Calculated properties

Crystal; Symmetry; Theory; Density [g/cm³]; Mean distance to the nearest neighbour [Å]; Lattice constant a [Å]; Lattice constant c [Å]; Mean distance from the V site to its 12 nearest neighbours [Å]
VNi3; R-3m, #166; DFT-PBEsol; 8.735; 2.457; 4.926; 18.48; 2.483